Ag5Al3 in P3m1 was studied in HISS, where its calculated bandgap energy equals 0.00 eV.
As on N's site next to Mg on Ga's site in wurtzite GaN in P63mc was studied in r²SCAN (remark: As_N–Mg_Ga(+3) has rearranged away from the named sites; As_N–Mg_Ga can rearrange into a lower defect), where its (3+/0) CTL above the VBM equals -0.17 eV.
Ba2MgPd4Ga3 in P-4m2 was studied in r²SCAN, where its volume per atom equals 21.7 Å³ per atom.
Mg4Ir7As6 in Im-3m was studied in r²SCAN, where its shear modulus of elasticity equals 71.4 GPa, its elastic modulus equals 188 GPa, its Poisson coefficient equals 0.32, its crystallographic density D_x equals 11.8 g/cm3, its incompressibility K equals 173 GPa and its universal anisotropy equals 0.01.